Calculated properties

[vdW-DF3-opt2] marcasite FeTe2: M_tot = 0.00 μB per formula unit
[DFT-PBEsol] Cu2Sb-type MnAlGe in P4/nmm: magnetic moment = 1.74 μB per formula unit
[r2SCANh] Li1 Nb2 O5 in Cmcm: total magnetic moment per formula unit = 0.00 μB
[DFT (r2SCAN)] Cl11 Cu2 Li5 Na2 in P-1 (remark: the magnetic order is undecided): total magnetic moment per formula unit = 2.0 μB
[DFT (r2SCAN)] Mg2HfNi3 in P-3m1: magnetic moment = 0.00 μB/formula unit
[HSEsol] Mg1 Na1 P1 S4 in I-4: magnetic moment = 0.00 μB per formula unit
[r2SCAN+rVV10] Ruddlesden–Popper antiperovskite Li7O2Br3: M_tot = 0.00 μB per formula unit
[DFT (r2SCAN)] Ga5 Ru6 W1 in Cmmm: magnetic moment = 0.00 μB/formula unit